Simulation summary

Crystal, Space group, System, Functional, Remark, Enthalpy of formation [eV atom⁻¹], experiment
CaIn2Bi, "P4/mmm, tetragonal", -, PET-MAD-S 1.6 (machine-learned potential), -, -0.45, -
MgHfAu4Zn2, "P4/mmm, tetragonal", -, GAM, -, -0.23, -
MgAl2Se4, I422, -, rSCAN, doubtful: it includes the strain energy of another functional's geometry, -0.99, -
double perovskite Sr2NiReO6, -, -, DFT (r2SCAN), -, -2.33, -
Sr3Ga2Si4, "C2/m, monoclinic", -, DFT (r2SCAN), -, -0.43, -
ordered HfSi0.75Ge0.25, "Pm, monoclinic", -, PET-MAD-S 1.6 (machine-learned potential), -, -0.81, -
MgAu8In2, "C2/m, monoclinic", -, DFT (r2SCAN), -, -0.23, -
ordered In0.2Ga0.8As, "R3m, rhombohedral", -, r2SCAN+SOC, doubtful: it includes the strain energy of another functional's geometry, -0.43, -
ZrAu3Zn6, "P21/m, monoclinic", -, DFT (r2SCAN), -, -0.23, -
Rb2Zn2ThSeS4, "Cmcm, orthorhombic", -, DFT (r2SCAN), -, -1.51, -
C15H13BrN2O, "P21, monoclinic", -, r2SCAN+rVV10, -, -0.07, -
Cu8Ir4Te7I8, P3m1, -, DFT (r2SCAN), -, -0.15, -
NiSi (nickel monosilicide), "Fm-3m, cubic", -, DFT-PBEsol, -, -0.03, NiSi (Pnma): formation enthalpy -20.6 kcal/mol (298 K)
AlTaO4 (aluminum tantalate), "F-43m, cubic", -, DFT-PBEsol, -, -2.87, -
Ga2InN2Sb, Cm, -, DFT (r2SCAN), -, -0.03, -
ScNiC, "P42/mmc, tetragonal", -, DFT (r2SCAN), -, -0.46, -
Heusler Rh2MnGe, -, -, MS2, -, -0.56, -
Ta2NbW2Si4, "C2/m, monoclinic", -, DFT (r2SCAN), -, -0.25, -
Ta3VMn4, P4/mmm, -, DFT (r2SCAN), -, -0.10, -
Mn2Pd4SiGe, "C2/m, monoclinic", "m/n superlattice, m = 2, n = 2", MACE-MPA-0 (machine-learned potential), -, -0.40, -
CsBa2Nb3O10, "P4/mmm, tetragonal", -, DFT (r2SCAN), -, -3.05, -
ScNiPtAl, F-43m, -, DFT (r2SCAN), -, -0.93, -
HgH4Se, "P-1, triclinic", -, r2SCAN+rVV10, -, 0.03, -
C12H10CdCl2N6S2, "P2/c, monoclinic", -, r2SCAN+rVV10, -, -0.05, -